Calculated properties

## Cl6 Ga1 K2 Np1 (R3)
r2SCAN+rVV10 shifted to the HSE06 gap results
long-wavelength refractive index: 1.70
ion-clamped dielectric constant: 2.87
refractive index n (λ = 589 nm): 1.73
optical birefringence (λ → ∞): 0.003
birefringence value (Δn) at λ = 589 nm: 0.006
Abbe number V<sub>d</sub>: 31

## Ba1 O8 P2 Pd1 (R-3)
r2SCAN results
O 2p orbital occupancy per atom: 5.0
band center ε_2p − E<sub>VBM</sub> of occupied O states: -2.86 eV

## As1 Cd1 In2 P3 Si1 (Cm)
r2SCAN results
calculated E<sub>gap</sub>: 1.40 eV

## CuIrTeO6 (P-31c)
r2SCAN results
calculated band-gap energy (incl. SOC): 0.00 eV

## amorphous Sn50Ge30Zn20 oxide
r2SCAN+rVV10 results
remark: a learned potential made the glass; this method failed its lab check; its conductivities tend to be low
Allen-Feldman thermal conductivity at 100 K: 0.415 W/mK
Allen-Feldman thermal conductivity at 150 K: 0.550 W/mK
Allen-Feldman thermal conductivity at 200 K: 0.643 W/mK
Allen-Feldman thermal conductivity at 250 K: 0.707 W/mK
Allen-Feldman thermal conductivity at 400 K: 0.809 W/mK
Allen-Feldman thermal conductivity at 500 K: 0.840 W/mK

## Ag1 Ba8 Cu2 (C2/m)
r2SCAN results
energy above hull (E<sub>hull</sub>): 90 meV per atom
E<sub>coh</sub> per atom: 2.42 eV atom⁻¹
density: 3.87 g/cc

## O2 Sc1 (P-1), under uniaxial strain of +2% in the [001] direction
HSE03 results
mean atomic volume: 11.0 Å³ per atom

## As2 Be1 (C2/c), Sb dopant on an As site (site 2 of 5), on 1 of 16 sublattice sites
HSE12s results
calculated widest gap in the density of states around E<sub>F</sub>: 0.936 eV
calculated highest occupied to lowest unoccupied eigenvalue gap: 0.936 eV

## Al1 B2 Lu1 O6 (R-3), (10-14) facet
r2SCAN results
surface formation energy: 0.97 J/m2

## Co7 Mn2 Y3 (R-3m)
r2SCAN results
Co–Co nearest-neighbor distance: 2.45 Å
NN Mn–Co separation: 2.50 Å
NN Y–Co separation: 2.90 Å
NN Y–Mn separation: 2.97 Å

## film of fcc Cu(110) on trigonal CaZn<sub>2</sub>As<sub>2</sub>(0001)
r2SCAN+rVV10 results
remark: this method failed a lab check: work of separation
work of interfacial separation: 2.21 J/m2

## Au1 Zr2 (I4/mmm), (Au_Zr + Zr_Au) defect complex, charge: 0
r2SCAN results
E<sub>f</sub> (close antisite pair): 2.11 eV

## C1 Hf2 N1 (R3m), B dopant on a C site, on 1 of 7 sublattice sites
PBEsol results
DOS within ~0.4 eV of E<sub>F</sub>: 0.332 states/eV per atom

## Co2 Fe3 Mn3 (P2<sub>1</sub>/m), periodic 2/2 multilayer
HSE06 results
mean atomic volume: 9.8 Å³ per atom

## monolayer MgI<sub>2</sub> stacked on monolayer antimonene
r2SCAN+rVV10 with HSE06 band edges results
remark: this method failed a lab check: barrier for holes
valence-band offset (antimonene minus MgI<sub>2</sub>): 1.90 eV

## Zn2SnSiN4 (I-4)
LDA results
min. optical phonon freq. at Γ (imag. as negative): 164.1 1/cm

## Cd4 O3 S1 (I-42m), (102) facet
r2SCAN results
surface formation energy: 0.69 J/m2

## Co1 La4 Pt1 (C2/c)
r2SCAN results
abs. cross section per particle volume (small sphere in water, 400–700 nm): 18 μm²/μm³
abs. cross section per particle volume (small sphere in water, 700–1350 nm): 6.4 μm²/μm³

## BaNi2AsP (I4mm)
r2SCAN results
remark: metallic, and in good metals electrons carry most of the heat
B/G: 2.14
speed of longitudinal sound waves: 4.44 km/s
S-wave velocity V<sub>S</sub>: 2.38 km/s
Debye sound velocity v<sub>D</sub>: 2.66 km/s
Debye temperature T<sub>D</sub>: 296 K
theoretical minimum κ<sub>L</sub>: 0.71 W/mK

## Al1 Cu1 S4 Zn2 (I-42m)
r2SCAN+rVV10 results
density: 3.87 g/cc
signed distance to the hull of all other phases (positive above): 1 meV per atom
E<sub>coh</sub> per atom: 3.91 eV atom⁻¹

## Ag2 Ba1 Se2 (P-3m1)
HSE06 + SOC results
σ/τ (undoped, 900 K): 0.00035 ×10¹⁸ per Ω m s

## Au2 Ir2 Ni1 (R-3m)
r2SCAN results
DOS within ~0.2 eV of E<sub>F</sub>: 0.886 states/eV per atom
spin polarisation near the Fermi level: -24.54 %
maximum spin magnetic moment on a single atom: 0.895 μB

## Al1 In1 Ir2 Zr2 (P-6m2)
LDA results
DOS within ~0.2 eV of E<sub>F</sub>: 0.626 states/eV per atom

## Ag1 Au5 (P-62m)
r2SCAN results
remark: metallic, and in good metals electrons carry most of the heat
electronic thermal conductivity from the Wiedemann–Franz law at 300 K: 190 W/mK
B/G: 5.51
speed of longitudinal sound waves: 3.21 km/s
S-wave velocity V<sub>S</sub>: 1.23 km/s
Debye sound velocity v<sub>D</sub>: 1.39 km/s
Debye temperature T<sub>D</sub>: 159 K
theoretical minimum κ<sub>L</sub>: 0.47 W/mK

## Ca4 In1 Mg1 (C2/m)
r2SCAN results
bulk modulus B<sub>0</sub>: 25 GPa

## Hg2 Mg1 O5 Zn2 (R3m)
HSE06 results
calculated minimum direct energy gap: 0.740 eV
hole effective mass (harmonic mean over directions): 0.720 m_e

## Bi5 Sb1 Sr8 (I-4)
r2SCAN+rVV10 results
Bi 6s orbital occupancy per atom: 1.8
occupied Bi 6s band center relative to the Fermi level: -9.69 eV
Bi 6p orbital occupancy per atom: 4.7
occupied Bi 6p band center relative to the Fermi level: -1.04 eV
Sb 5s orbital occupancy per atom: 1.8
occupied Sb 5s band center relative to the Fermi level: -8.04 eV

## B1 C1 Ni1 Y1 (P4/nmm)
r2SCAN + SOC results
remark: The undoped crystal's own electrons and holes change the coefficient by 10 μV/K or more up to 10²¹ per cm³ at 300 K, up to 10²¹ at 600 K and up to 10²¹ at 900 K, and the second set's often at heavier doping and lower temperature too. Those values, of which some even have their sign reversed, hang on the overlap, and on giving electrons and holes the same relaxation time. r2SCAN can close a real gap. HSE06 gives these bands no gap
intrinsic σ/τ along the a axis at 300 K: 250 ×10¹⁸ per Ω m s
intrinsic σ/τ along the a axis at 600 K: 240 ×10¹⁸ per Ω m s
intrinsic σ/τ along the a axis at 900 K: 250 ×10¹⁸ per Ω m s
intrinsic c-axis conductivity normalised by the relaxation time τ at 300 K: 210 ×10¹⁸ per Ω m s
intrinsic c-axis conductivity normalised by the relaxation time τ at 600 K: 210 ×10¹⁸ per Ω m s
intrinsic c-axis conductivity normalised by the relaxation time τ at 900 K: 200 ×10¹⁸ per Ω m s

## Mn1 Se1 Te1 Zn1 (R3m)
r2SCAN+rVV10 and HSE06 results
wavenumber of the highest-lying longitudinal polar phonon: 241 1/cm

## Sr2Cu2Cl7 (C2/m)
HSE06 results
largest absolute integrated magnetization in any Cu atomic sphere: 0.36 μB
largest absolute integrated magnetization in any Cl atomic sphere: 0.11 μB

## orthorhombic BaSi<sub>2</sub>O<sub>5</sub>(100)/rhombohedral RbLuO<sub>2</sub>(10-14) heterojunction
r2SCAN+rVV10 with HSE06 band edges results
valence-band offset (BaSi<sub>2</sub>O<sub>5</sub> minus RbLuO<sub>2</sub>): -1.90 eV
conduction-band offset (BaSi<sub>2</sub>O<sub>5</sub> minus RbLuO<sub>2</sub>): -0.39 eV

## Ge3 Y4 (I-43d)
r2SCAN results
real part of the dielectric function at 633 nm: 4.6
imaginary permittivity ε″ at 633 nm: 17